Hf<sub>3</sub>SiO<sub>8</sub> [I-42m, #121] / DFT-HSE06 / cell volume: 253.1 Å³ / number of formula units Z: 2
WSnZnSe<sub>5</sub> [P1, #1] / r2SCAN+rVV10 / unit cell volume (32 atoms): 770.6 Å³
Ni<sub>8</sub>Si [I4/mmm, #139] / DFT-r2SCAN / volume of the conventional unit cell: 188.5 Å³ / number of atoms in the cell: 18 / volume per atom: 10.47 Å³
In6P5As [Cm] / GFN1-xTB (tight binding) / unit cell volume (24 atoms): 643.9 Å³ / volume per atom: 26.83 Å³
CuMn<sub>2</sub>CsSb<sub>2</sub> [I4mm, #107] / r2SCAN+rVV10 / cell volume V: 313.1 Å³ / number of formula units Z: 2
RbCsI<sub>2</sub> [P4/mmm, #123] / DFT (LDA) / unit cell volume: 163.1 Å³ / number of formula units Z: 1 / volume per atom: 40.78 Å³
V<sub>4</sub>BaO<sub>11</sub> [Cmc2<sub>1</sub>, #36] / r2SCAN+U / unit cell volume: 958.7 Å³ / number of formula units Z: 4
CuAuZr<sub>2</sub> [Cmmm, #65] / HSE03 / unit-cell volume: 149.3 Å³ / number of formula units Z: 2
rutile TiO<sub>2</sub> [P4<sub>2</sub>/mnm, #136] / DFT-PBE / unit cell volume: 64.17 Å³ / number of atoms in the cell: 6
U2ScNi9 [R3m] / DFT-r2SCAN / cell volume V (hexagonal axes, Z = 3): 486.7 Å³
Sc<sub>2</sub>SrBaF<sub>10</sub> [C2, #5] / DFT-HSE06 / volume of the conventional unit cell (28 atoms): 510.7 Å³
Sn<sub>2</sub>Pt<sub>3</sub> [Pnma, #62] / DFT-PBEsol / volume of the conventional unit cell (20 atoms): 368.0 Å³
Al4N3As [R-3m] / DFT-PBEsol / conventional cell volume (hexagonal axes, Z = 3): 258.1 Å³
HgZn<sub>5</sub>Se<sub>2</sub>Te<sub>4</sub> [P3m1, #156] / PBE+D4 / unit cell volume (12 atoms): 331.3 Å³
In<sub>3</sub>Au [I4/mmm, #139] / optB88-vdW / cell volume V: 195.9 Å³ / number of atoms in the cell: 8
Pd<sub>3</sub>Th<sub>2</sub>Ge<sub>4</sub> [Cmcm, #63] / DFT-r2SCAN / cell volume V: 703.4 Å³ / number of formula units Z: 4